According to r²SCAN, CeSbOSe2 (space group #11) has an E_hull of 0.0 meV/atom, an E_coh of 4.72 eV/atom, a density of states at the Fermi energy of 0.62 per eV per atom, a Sommerfeld parameter γ from the bare DOS at EF of 7.35 mJ/(mol K²), a theoretical density of 6.06 g/cm^3 and a formation enthalpy with spin-orbit coupling of -1.834 eV/atom.

According to r2SCAN+U, Cu3ZnFe4O12 (space group #204) has an E_hull of 132 meV/atom, a density of states at the Fermi energy of 0.19 per eV per atom, a Sommerfeld parameter γ from the bare DOS at EF of 9.0 mJ/(mol K²) and a theoretical density of 5.72 g/cm^3.

According to r²SCAN, Hf2Mn3Co (space group R-3m) has an E_hull of 36 meV/atom, an E_coh of 4.74 eV/atom, a density of states at the Fermi energy of 0.40 per eV per atom, a Sommerfeld parameter γ from the bare DOS at EF of 5.64 mJ/(mol K²), a theoretical density of 10.47 g/cm^3 and a formation enthalpy with spin-orbit coupling of -0.219 eV/atom.

At the r²SCAN level, LaAuCd (space group #189) shows an E_hull of 0.0 meV/atom, an E_coh of 3.54 eV/atom, a density of states at the Fermi energy of 0.81 per eV per atom, a Sommerfeld parameter γ from the bare DOS at EF of 5.76 mJ/(mol K²), a theoretical density of 9.84 g/cm^3 and a formation enthalpy with spin-orbit coupling of -0.754 eV/atom.

According to r²SCAN, Mg4Pd5Ag (space group #123) has an E_hull of 13 meV/atom, an E_coh of 3.63 eV/atom, a density of states at the Fermi energy of 0.29 per eV per atom, a Sommerfeld parameter γ from the bare DOS at EF of 6.9 mJ/(mol K²) and a theoretical density of 7.78 g/cm^3.

At the r²SCAN level, Fe3Co (space group #51) shows an E_hull of 27 meV/atom, an E_coh of 4.78 eV/atom, a density of states at the Fermi energy of 0.33 per eV per atom, a Sommerfeld parameter γ from the bare DOS at EF of 3.08 mJ/(mol K²) and a theoretical density of 8.20 g/cm^3.

According to r²SCAN, Zr6GeAs3P2 (space group #12) has an E_hull of 62 meV/atom, an E_coh of 5.76 eV/atom, a density of states at the Fermi energy of 0.40 per eV per atom, a Sommerfeld parameter γ from the bare DOS at EF of 11.3 mJ/(mol K²) and a theoretical density of 6.35 g/cm^3.

At the r²SCAN level, ScHfAl4 (space group #216) shows an E_hull of 6 meV/atom, an E_coh of 4.64 eV/atom, a density of states at the Fermi energy of 0.30 per eV per atom, a Sommerfeld parameter γ from the bare DOS at EF of 4.26 mJ/(mol K²), a theoretical density of 5.25 g/cm^3 and a formation enthalpy with spin-orbit coupling of -0.515 eV/atom.

According to r²SCAN, TiMnCoGa (space group Pmmm) has an E_hull of 114 meV/atom, an E_coh of 4.17 eV/atom, a density of states at the Fermi energy of 0.27 per eV per atom, a Sommerfeld parameter γ from the bare DOS at EF of 2.56 mJ/(mol K²) and a theoretical density of 7.32 g/cm^3.

At the r2SCAN+U level, Ni5CrO4(BO3)2 (space group #26) shows an E_hull of 0.0 meV/atom, a density of states at the Fermi energy of 0.03 per eV per atom, a Sommerfeld parameter γ from the bare DOS at EF of 1.4 mJ/(mol K²) and a theoretical density of 5.29 g/cm^3.

According to r2SCAN+rVV10, TbScSb (space group #129) has an E_hull of 0.0 meV/atom, a density of states at the Fermi energy of 0.65 per eV per atom, a Sommerfeld parameter γ from the bare DOS at EF of 4.56 mJ/(mol K²), a theoretical density of 7.09 g/cm^3 and a total mag. moment w/o 4f contribution of 0.31 μB per formula unit.

At the r²SCAN level, Fe5RuAl6 (space group #10) shows an E_hull of 81 meV/atom, an E_coh of 4.55 eV/atom, a density of states at the Fermi energy of 0.36 per eV per atom, a Sommerfeld parameter γ from the bare DOS at EF of 10.1 mJ/(mol K²) and a theoretical density of 6.02 g/cm^3.

At the r²SCAN level, Ta2NbRh9 (space group #123) shows an E_hull of 2 meV/atom, an E_coh of 6.57 eV/atom, a density of states at the Fermi energy of 0.48 per eV per atom, a Sommerfeld parameter γ from the bare DOS at EF of 13.4 mJ/(mol K²), a theoretical density of 13.24 g/cm^3 and a formation enthalpy with spin-orbit coupling of -0.624 eV/atom.

According to r²SCAN, Ti2Rh4Zn3 (space group #164) has an E_hull of 71 meV/atom, an E_coh of 4.65 eV/atom, a density of states at the Fermi energy of 0.41 per eV per atom, a Sommerfeld parameter γ from the bare DOS at EF of 8.64 mJ/(mol K²) and a theoretical density of 9.33 g/cm^3.

At the r2SCAN+rVV10 level, Ba8RhAu2 (space group #12) shows an E_hull of 28 meV/atom, an E_coh of 3.18 eV/atom, a density of states at the Fermi energy of 0.86 per eV per atom, a Sommerfeld parameter γ from the bare DOS at EF of 22.3 mJ/(mol K²), a theoretical density of 4.79 g/cm^3 and a formation enthalpy with spin-orbit coupling of -0.340 eV/atom.

According to r²SCAN, V3Ir2Pt (space group #74) has an E_hull of 32 meV/atom, an E_coh of 6.25 eV/atom, a density of states at the Fermi energy of 0.74 per eV per atom, a Sommerfeld parameter γ from the bare DOS at EF of 10.44 mJ/(mol K²), a theoretical density of 14.64 g/cm^3 and a formation enthalpy with spin-orbit coupling of -0.596 eV/atom.

According to r²SCAN, AmTa4O11 (space group #182) has an E_hull of 0.0 meV/atom, an E_coh of 7.25 eV/atom, a density of states at the Fermi energy of 0.36 per eV per atom, a Sommerfeld parameter γ from the bare DOS at EF of 13.6 mJ/(mol K²), a theoretical density of 9.03 g/cm^3 and a formation enthalpy with spin-orbit coupling of -3.157 eV/atom.

According to r²SCAN, Sr2Ag12Al5 (space group #166) has an E_hull of 18 meV/atom, an E_coh of 3.13 eV/atom, a density of states at the Fermi energy of 0.28 per eV per atom, a Sommerfeld parameter γ from the bare DOS at EF of 12.5 mJ/(mol K²) and a theoretical density of 7.30 g/cm^3.

According to r²SCAN, WNi5Rh2 (space group #12) has an E_hull of 95 meV/atom, an E_coh of 5.28 eV/atom, a density of states at the Fermi energy of 0.94 per eV per atom, a Sommerfeld parameter γ from the bare DOS at EF of 17.68 mJ/(mol K²), a theoretical density of 11.78 g/cm^3 and a formation enthalpy with spin-orbit coupling of -0.017 eV/atom.

At the r²SCAN level, MgPtZn (space group #189) shows an E_hull of 25 meV/atom, an E_coh of 3.61 eV/atom, a density of states at the Fermi energy of 0.29 per eV per atom, a Sommerfeld parameter γ from the bare DOS at EF of 2.07 mJ/(mol K²), a theoretical density of 9.50 g/cm^3 and a formation enthalpy with spin-orbit coupling of -0.627 eV/atom.

At the r2SCAN+rVV10 level, PdAlTe4 (space group #12) shows an E_hull of 59 meV/atom, an E_coh of 3.37 eV/atom, a density of states at the Fermi energy of 0.42 per eV per atom, a Sommerfeld parameter γ from the bare DOS at EF of 6.00 mJ/(mol K²), a theoretical density of 6.90 g/cm^3 and a formation enthalpy with spin-orbit coupling of -0.338 eV/atom.

At the r²SCAN level, Y2MgPd4Ga3 (space group #115) shows an E_hull of 48 meV/atom, an E_coh of 4.29 eV/atom, a density of states at the Fermi energy of 0.51 per eV per atom, a Sommerfeld parameter γ from the bare DOS at EF of 12.1 mJ/(mol K²) and a theoretical density of 7.48 g/cm^3.

At the r²SCAN level, Ca3Au2Zn2P4 (space group #164) shows an E_hull of 21 meV/atom, an E_coh of 3.61 eV/atom, a density of states at the Fermi energy of 0.07 per eV per atom, a Sommerfeld parameter γ from the bare DOS at EF of 1.6 mJ/(mol K²), a theoretical density of 5.74 g/cm^3 and a formation enthalpy with spin-orbit coupling of -0.927 eV/atom.

At the r²SCAN level, Ti3B3N (space group #63) shows an E_hull of 20 meV/atom, an E_coh of 6.64 eV/atom, a density of states at the Fermi energy of 0.28 per eV per atom, a Sommerfeld parameter γ from the bare DOS at EF of 4.55 mJ/(mol K²) and a theoretical density of 4.79 g/cm^3.

At the r²SCAN level, Y2Ag2GeSi (space group #187) shows an E_hull of 67 meV/atom, an E_coh of 4.37 eV/atom, a density of states at the Fermi energy of 0.23 per eV per atom, a Sommerfeld parameter γ from the bare DOS at EF of 3.30 mJ/(mol K²) and a theoretical density of 6.51 g/cm^3.

At the r2SCAN+rVV10 level, Y2Sc3Sb2 (space group #12) shows an E_hull of 102 meV/atom, an E_coh of 4.63 eV/atom, a density of states at the Fermi energy of 0.58 per eV per atom, a Sommerfeld parameter γ from the bare DOS at EF of 9.52 mJ/(mol K²), a theoretical density of 5.07 g/cm^3 and a formation enthalpy with spin-orbit coupling of -0.780 eV/atom.

At the r²SCAN level, Ni8Pt2Zn (space group #12) shows an E_hull of 62 meV/atom, an E_coh of 4.64 eV/atom, a density of states at the Fermi energy of 0.91 per eV per atom, a Sommerfeld parameter γ from the bare DOS at EF of 23.5 mJ/(mol K²), a theoretical density of 11.94 g/cm^3 and a formation enthalpy with spin-orbit coupling of -0.085 eV/atom.

According to r²SCAN, Au3In3Sb (space group R-3) has an E_hull of 131 meV/atom, an E_coh of 2.97 eV/atom, a density of states at the Fermi energy of 0.36 per eV per atom, a Sommerfeld parameter γ from the bare DOS at EF of 5.95 mJ/(mol K²), a theoretical density of 10.19 g/cm^3 and a formation enthalpy with spin-orbit coupling of -0.115 eV/atom.

At the r²SCAN level, Hf4MoPd (space group #123) shows an E_hull of 90 meV/atom, an E_coh of 6.08 eV/atom, a density of states at the Fermi energy of 1.16 per eV per atom, a Sommerfeld parameter γ from the bare DOS at EF of 16.38 mJ/(mol K²), a theoretical density of 13.18 g/cm^3 and a formation enthalpy with spin-orbit coupling of -0.216 eV/atom.

According to r²SCAN, Sc2Ir5GaB2 (space group #127) has an E_hull of 0.0 meV/atom, an E_coh of 6.80 eV/atom, a density of states at the Fermi energy of 0.11 per eV per atom, a Sommerfeld parameter γ from the bare DOS at EF of 2.7 mJ/(mol K²), a theoretical density of 14.24 g/cm^3 and a formation enthalpy with spin-orbit coupling of -0.892 eV/atom.

According to r²SCAN, Ca3Mg7Ag2 (space group #166) has an E_hull of 34 meV/atom, an E_coh of 2.14 eV/atom, a density of states at the Fermi energy of 0.55 per eV per atom, a Sommerfeld parameter γ from the bare DOS at EF of 15.5 mJ/(mol K²) and a theoretical density of 2.73 g/cm^3.

At the r²SCAN level, Ag4SnSb (space group #99) shows an E_hull of 69 meV/atom, an E_coh of 2.82 eV/atom, a density of states at the Fermi energy of 0.29 per eV per atom, a Sommerfeld parameter γ from the bare DOS at EF of 4.08 mJ/(mol K²), a theoretical density of 8.96 g/cm^3 and a formation enthalpy with spin-orbit coupling of 0.064 eV/atom.